Simulation summary

- LaAs2 (space group Cc), O_As, on the 4a site, fractional coordinates 0.2, 0.38, 0.1: DFT-HSE06 (1+/1-) thermodynamic transition level above the valence band edge 0.75 eV, (1+/1-) thermodynamic transition level below the conduction band edge 0.30 eV
- orthorhombic SrSnO3 (space group Pnma), Sb on Sn's site: DD-RSH-CAM (remark: further charges may be stable) (1+/0) thermodynamic transition level above the valence band edge 4.83 eV, donor ionization energy (1+/0) 0.02 eV
- cubic Y2O3 (space group Ia-3), N_O: PBE0 (4+/2+) thermodynamic transition level above the valence band edge 1.65 eV, (2+/0) thermodynamic transition level above the valence band edge 2.15 eV, acceptor ionization energy (0/1-) 2.83 eV
- CaSeO4 (space group I41/a), O vacancy: r2SCAN with HSE06 band edges (remark: further charges may be stable) (2+/0) thermodynamic transition level above the valence band edge 1.61 eV, (2+/0) thermodynamic transition level below the conduction band edge 4.17 eV
- ScAlN2 (space group Pmc21), Al on N's site, site 2a at 0 0.18 0.56: DFT-HSE06 (remark: further charges may be stable) acceptor ionization energy (0/1-) 3.27 eV, (0/1-) thermodynamic transition level below the conduction band edge 0.96 eV, (1-/2-) thermodynamic transition level above the valence band edge 3.56 eV, (1-/2-) thermodynamic transition level below the conduction band edge 0.67 eV
- zinc-blende BP (space group F-43m), v_B: r2SCAN with HSE06 band edges (remark: further charges may be stable) (1+/0) thermodynamic transition level above the valence band edge 0.44 eV, donor ionization energy (1+/0) 1.52 eV, acceptor ionization energy (0/1-) 1.03 eV, (0/1-) thermodynamic transition level below the conduction band edge 0.94 eV, (1-/2-) thermodynamic transition level above the valence band edge 1.81 eV, (1-/2-) thermodynamic transition level below the conduction band edge 0.15 eV
- ZnTi(BO3)2 (space group P21/c), Nb_Ti: DFT-HSE06 (1+/0) thermodynamic transition level above the valence band edge 3.12 eV, donor ionization energy (1+/0) 1.27 eV
- Si2N2O (space group Cmc21), v_O–v_Si: DFT-r2SCAN acceptor ionization energy (0/1-) 1.72 eV, (1-/2-) thermodynamic transition level above the valence band edge 2.54 eV
- BaAsSe3 (space group P21/c), Cl on Se's site, site 4e at 0.13 0.19 0.95: r2SCAN+rVV10 with HSE06 band edges (1+/0) thermodynamic transition level above the valence band edge 1.04 eV, donor ionization energy (1+/0) 1.38 eV, acceptor ionization energy (0/1-) 1.15 eV, (0/1-) thermodynamic transition level below the conduction band edge 1.27 eV
- Ba2ZrTiO6 (space group Fm-3m), La on Ba's site: r2SCAN with HSE06 band edges (remark: further charges may be stable) (1+/0) thermodynamic transition level above the valence band edge 3.80 eV, donor ionization energy (1+/0) 0.07 eV
- Zn2TaN3 (space group Cmc21), Li on Zn's site: r2SCAN with HSE06 band edges (remark: further charges may be stable) acceptor ionization energy (0/1-) 0.36 eV, (0/1-) thermodynamic transition level below the conduction band edge 3.14 eV
- Sr2P6O17 (space group P21), H_i: DFT-HSE06 (1+/1-) thermodynamic transition level above the valence band edge 4.09 eV, (1+/1-) thermodynamic transition level below the conduction band edge 3.39 eV
- GaAlN2 (space group P3m1), N on Al's site: r2SCAN with HSE06 band edges (1-/2-) thermodynamic transition level above the valence band edge 3.17 eV, (1-/2-) thermodynamic transition level below the conduction band edge 1.05 eV
- antifluorite Na2Se (space group Fm-3m), Li_i: DD-RSH-CAM (1+/0) thermodynamic transition level above the valence band edge 4.21 eV, donor ionization energy (1+/0) 0.09 eV
- C12H16CaK2N12O16 (space group C2/m), N_O, Wyckoff position 8j (0.2, 0.15, 0.68): r2SCAN+rVV10 with HSE06 band edges (1+/0) thermodynamic transition level above the valence band edge 1.83 eV, donor ionization energy (1+/0) 4.37 eV, acceptor ionization energy (0/1-) 2.30 eV, (0/1-) thermodynamic transition level below the conduction band edge 3.90 eV
- alpha-ZnP2, v_P, at (0.01, 0.02, 0.37) on the 8b Wyckoff position: r2SCAN with HSE06 band edges (1+/0) thermodynamic transition level above the valence band edge 0.76 eV, donor ionization energy (1+/0) 1.38 eV, acceptor ionization energy (0/1-) 1.37 eV, (0/1-) thermodynamic transition level below the conduction band edge 0.78 eV
- Na14Mg2Te9 (space group P-3), Ca_Na, 6g site at (0.02, 0.35, 0.09): DFT-HSE06 (1+/0) thermodynamic transition level above the valence band edge 2.95 eV, donor ionization energy (1+/0) 0.08 eV
- BaGe2O5 (space group Cmce), F_O, 8e (0.25, 0.25, 0.25): DFT-HSE06 (1+/0) thermodynamic transition level above the valence band edge 3.88 eV, donor ionization energy (1+/0) 0.02 eV
- MgZnSn2As4 (space group I-4), C on As's site: DFT-HSE06 acceptor ionization energy (0/1-) 0.02 eV, (0/1-) thermodynamic transition level below the conduction band edge 0.95 eV
- langasite-type Ca3Al3NbSi2O14, F_O, crystallographic site 2d, x/a = 1/3, y/b = 2/3, z/c = 0.78: DFT-HSE06 (remark: further charges may be stable) (1+/0) thermodynamic transition level above the valence band edge 4.74 eV, donor ionization energy (1+/0) 0.85 eV
- Ba2(BO3)Br (space group P-3m1), Se_Br: r2SCAN with HSE06 band edges (remark: further charges may be stable) acceptor ionization energy (0/1-) 1.39 eV, (0/1-) thermodynamic transition level below the conduction band edge 3.50 eV
- Heusler Ru2TiSn (space group Fm-3m), Ga on Sn's site: r2SCAN with HSE06 band edges (remark: Its formation energy is below zero at every Fermi level, so either the crystal takes up this defect in bulk, or a competing phase that would limit it isn't listed) acceptor ionization energy (0/1-) 0.00 eV, (0/1-) thermodynamic transition level below the conduction band edge 0.67 eV
- CsSnSe3 (space group P-1), As_Se, Wyckoff position 2i (0.19, 0.62, 0.61): r2SCAN+rVV10 with HSE06 band edges (1+/0) thermodynamic transition level above the valence band edge 0.89 eV, donor ionization energy (1+/0) 1.00 eV, acceptor ionization energy (0/1-) 1.37 eV, (0/1-) thermodynamic transition level below the conduction band edge 0.52 eV
- HfZrO4 (space group Pc), Sr_Hf–W_Hf, alloy in an ordered configuration: DFT-HSE06 (remark: some electrons of Sr_Hf–W_Hf(-5) may be the host's own; Sr_Hf–W_Hf(-5) may not be converged; some electrons of Sr_Hf–W_Hf(-6) may be the host's own; Sr_Hf–W_Hf(-6) may not be converged) (5-/6-) thermodynamic transition level above the valence band edge 5.47 eV, (5-/6-) thermodynamic transition level below the conduction band edge 0.11 eV